DFT results

formula	symmetry	system	method	remark	result
Bi2 Se4 Sr1	R-3m, no. 166	-	r2SCAN+rVV10	-	hydrostatic bulk modulus 33.8 GPa
Ag1 Au1 Te1	F-43m, no. 216	-	HSE06	-	computed band gap with spin-orbit coupling 0.00 eV
Al1 In1 Mn1 S4	Imma, no. 74	-	r2SCAN with spin–orbit coupling	-	magnetic anisotropy constant 0.039 MJ/m³; magnetic anisotropy energy 0.034 meV per magnetic atom
Al2 Fe1 La6	P-62m, no. 189	-	r2SCAN	-	magnetic moment 0.00 μB per atom
SrAc2S2H4	I4/mmm	(100) surface, 4.2 Å film	vdW-DF-cx	doubtful: it includes the strain energy of another functional's geometry	surface energy 0.87 J/m²
K4 Ni1 Pd1 Se4	C2/m, no. 12	in the unit cell of K4NiPdTe4	GW (G0W0 from r2SCAN)	-	computed band gap 1.25 eV
VSi2O6	C2/c	-	Meep, on r2SCAN+U with the gap of HSE06	-	wire-grid extinction ratio at 193 nm 10.1 dB; wire-grid transmittance at 193 nm 49 %
Cu1 Nb1 O3	P2_1/c, no. 14	Nb self-interstitial	HSE06	-	transition level above valence band (+5/+3) 1.31 eV; transition level below conduction band (+5/+3) 0.51 eV; transition level above valence band (+3/+1) 1.54 eV; transition level below conduction band (+3/+1) 0.28 eV
Ce1 Cu2 Na2 Te4	C2/m, no. 12	-	r2SCAN+rVV10	-	states at Fermi level with spin-orbit coupling 0.48 per eV per atom
Bi1 Ca1 Se4 Y1	P2/m, no. 10	p-type conduction	r2SCAN with spin–orbit coupling	-	Seebeck coefficient at 300 K (doping 1e+18 per cm³) 463 μV/K; Seebeck coefficient at 300 K (doping 1e+19 per cm³) 280 μV/K; Seebeck coefficient at 300 K (doping 1e+20 per cm³) 173 μV/K; Seebeck coefficient at 300 K (doping 1e+21 per cm³) 83 μV/K
Ge2 N6 Sr5	C2/c, no. 15	-	r2SCAN	-	magnetic moment 0.00 μB per atom
C8H6O3W	P2_1/c, no. 14	-	r2SCAN+rVV10	-	field gradient Vzz (W) 8.14 ×10²¹ V/m²; field gradient's asymmetry (W) 0.46
In1 P3 Si1	Pnma, no. 62	p-type conduction	HSE06 with spin–orbit coupling	-	highest power factor over relaxation time (300 K) 5.0 ×10¹⁰ W/(m K² s); highest power factor over relaxation time (600 K) 13 ×10¹⁰ W/(m K² s); highest power factor over relaxation time (900 K) 22 ×10¹⁰ W/(m K² s)
strontium aluminate (SrAl2O4)	P2_1, no. 4	Cl at the O position, crystallographic site 2a located at 0.34, 0.5, 0.33	HSE06	-	transition level above valence band (+1/-1) 5.05 eV; transition level below conduction band (+1/-1) 0.90 eV
ordered Zn2Sn0.125Si0.875O4	I-4, no. 82	-	r2SCANh	-	volume 11.5 Å³ per atom
(011)-oriented Br5 Te4 U1 surface	P-1, no. 2	top layer Br, then U, from the bulk band edges	r2SCAN+rVV10	-	surface ionization energy 6.14 eV
HfCuGaAl	Pmmm	-	r2SCAN	-	field gradient Vzz (Al) 2.84 ×10²¹ V/m²; field gradient's asymmetry (Al) 0.39; quadrupole coupling size (Al) 10.1 MHz; highest NQR line (Al) 2.94 MHz
NbPtSe2Te2	P-3m1	-	LDA	-	volume 22.1 Å³ per atom
luzonite-type In0.75Ga0.25As	P-43m, no. 215	-	HSE06+D3	-	magnetic moment 0.00 μB per atom
Ir1 O5 P1	C2/c, no. 15	-	r2SCAN	may be too low, without LO-TO splitting	highest phonon frequency 1052 cm-1
Fe3 Mn1 O24 P6 Sb2	P1, no. 1	-	r2SCAN+U	-	electron density of states mass 3.4 m_e; effective density of conduction states at 300 K 1.6e+20 per cm³; distance to the next conduction band of its spin 0.52 eV; distance to the conduction bottom of the other spin 0.53 eV; hole mass 7.8 m_e; hole density of states mass 5.5 m_e
Al5 Rh1 Sc1	P4/mmm, no. 123	-	r2SCAN	-	magnetic moment 0.00 μB per atom
Ca1 I1 O6 Rh1	P-31c, no. 163	-	r2SCAN shifted to the HSE06 gap	-	refractive index at long wavelengths 2.09; electronic permittivity 4.37; refractive index at 589 nm 2.17; birefringence at long wavelengths 0.256; birefringence at 589 nm 0.314; Abbe number 17
Al3 Au2 Mg2	C2/m, no. 12	-	r2SCAN	-	states at Fermi level with spin-orbit coupling 0.29 per eV per atom